Simulation summary

Formula, Space group, Functional, Sommerfeld coefficient γ [mJ/(mol K²)]
TiVC2, No. 59, PBEsol with the coupling to phonons, 6.36
Mo3Tc2Si3, No. 87, PBEsol with the coupling to phonons, 36.38